Formula	Space group	Functional	Result
CoF<sub>2</sub>Li<sub>2</sub>O	P4/nmm	PBE+U	unit-cell volume (12 atoms) 108.7 Å³
Cs2NaVClF5	I4mm	DFT-r2SCAN	volume of the unit cell (20 atoms) 380.6 Å³
intermetallic Mg<sub>3</sub>Ag<sub>2</sub>Zn	P4/mmm	DFT-r2SCAN	unit cell volume 106.7 Å³; number of formula units Z 1
N<sub>8</sub>Si<sub>5</sub>Sn	F-43m	PET-OMAD-S+D3(BJ) (machine-learned potential)	unit cell volume 500.6 Å³; number of formula units Z 4
tantalum molybdenum antimonide Ta<sub>3</sub>Mo<sub>2</sub>Sb<sub>2</sub>	I4/mmm	DFT-r2SCAN	unit cell volume (Z = 2) 284.2 Å³
Sr2GaTeSe5	Cmc21	r²SCAN+rVV10	volume of the unit cell (36 atoms) 979.6 Å³; volume per atom 27.21 Å³
Ga2O3	Pbcn	DFT-HSE06	cell volume (20 atoms) 187.2 Å³
lithium barium tin oxide Li<sub>2</sub>BaSnO<sub>4</sub>	I-42m	rigid-ion Morse (force field)	volume of the conventional unit cell 222.4 Å³; number of atoms in the cell 16
Hg8S6TeSe	Pm	r²SCAN+D4	volume of the unit cell 435.4 Å³; number of atoms in the cell 16
Br<sub>2</sub>Pb<sub>3</sub>S<sub>2</sub>	C2/m	DFT-r2SCAN	conventional cell volume 465.5 Å³; number of atoms in the cell 14; volume per atom 33.25 Å³
Heusler GaNbNi<sub>2</sub>	-	PET-OMat (a learned potential that was trained on PBE), at its own relaxed structure and not DFT's	unit-cell volume 215.2 Å³; number of atoms in the cell 16
NbIr3Al2	P4/mmm	SG4	cell volume V 84.48 Å³; number of atoms in the cell 6